rhombohedral ordered Sn0.8Ge0.2Te in R-3m, no. 166, (11-20) surface plane, thickness t = 4.4 Å by PET-MAD-S 1.6 (machine-learned potential) → surface energy 0.18 J m-2
orthorhombic FePtO4 in Cmmm, no. 65 by HSE06 hybrid DFT → calculated band gap 0.00 eV
triclinic WP4O13 in P-1, no. 2 by r2SCAN+rVV10 → Pugh ratio (K/G) 1.23, longitudinal speed of sound 4.28 km/s, transverse acoustic velocity 2.67 km/s, Debye sound velocity v_D 2.95 km/s, θ_D 377 K, κ_L,min 0.99 W/m-K
monoclinic HfZrC in C2/m, no. 12 by r2SCAN meta-GGA → bandgap calculated with spin–orbit coupling (SOC) 0.00 eV
rhombohedral ZnGaAsS in R3m, no. 160, (11-20) surface plane by band alignment in G0W0 (on r2SCAN's bands) → surface G₀W₀ ionisation potential (IP) 6.06 eV, surface electron affinity from one-shot GW 3.99 eV, G0W0 driving force for photocatalytic hydrogen evolution at pH 7 0.03 eV, O₂/H₂O redox energy at pH 7 relative to the G0W0 quasiparticle VBM 0.80 eV, G₀W₀ minimum band-edge margin for overall water splitting at neutral pH on the lowest-energy surface 0.03 eV
hexagonal NaInO2 (sodium indate) in P63/mmc, no. 194, keeping the NaYO2 lattice by r2SCAN meta-GGA → min. optical phonon freq. at Γ (imag. as negative) 26.24 cm-1, relative permittivity ε_r (electronic contribution, averaged over directions) 3.781, directionally averaged long-wavelength refractive index 1.944
orthorhombic LaSi (lanthanum monosilicide) in Cmcm, no. 63 by r2SCAN meta-GGA → spontaneous magnetization 0.035 T
hexagonal Ta2VNi6Ga3 in P63/mmc, no. 194 by r2SCAN meta-GGA → shear modulus μ 89 GPa, Young's modulus 231 GPa
tetragonal ordered Hf0.5Ti0.5O2 in I41/a, no. 88, N(O) by HSE06 hybrid DFT (remark: further charges may be stable) → (3+/2+) thermodynamic transition level above the valence band edge 1.74 eV, (3+/2+) thermodynamic transition level below the conduction band edge 3.22 eV, (2+/1+) thermodynamic transition level above the valence band edge 1.85 eV, (2+/1+) thermodynamic transition level below the conduction band edge 3.12 eV, (1+/1-) thermodynamic transition level above the valence band edge 1.91 eV, (1+/1-) thermodynamic transition level below the conduction band edge 3.06 eV
rhombohedral Y3ScS6 in R-3, no. 148 by r2SCAN shifted to the HSE06 gap → RI (long-wavelength limit) 2.36, high-frequency dielectric constant 5.57, real part of the complex refractive index at 589 nm 2.49, optical anisotropy Δn in the long-wavelength limit 0.039, optical birefringence at 589 nm 0.042, Abbe's number 14
LiFeN in Pnma by r2SCAN meta-GGA → principal EFG component V_zz at the N site 1.08 ×10²¹ V/m², quadrupole asymmetry parameter for nitrogen 0.69, unsigned quadrupole coupling constant (QCC) of N 0.532 MHz, frequency of the uppermost N NQR line 0.491 MHz
NiWF6 in R-3 by MS-B86bl → largest local magnetic moment (spin contribution) 1.509 μB
hexagonal Ni3Rh3Cu in P63/m, no. 176 by r2SCAN meta-GGA → formation energy 0.07 eV per atom
orthorhombic Rb2NiCo2S4 in Fmmm, no. 69 by r2SCAN meta-GGA → formation energy relative to the convex hull 38 meV atom⁻¹, energy of cohesion 3.86 eV per atom, density 3.95 g cm⁻³
Ta2Mn in I4/mmm, (001) surface, 4.8 Å film by HSE03 → calculated band gap 0.00 eV
Al3BN2As2 in P3m1 by r2SCAN+SOC → formation energy -0.61 eV per atom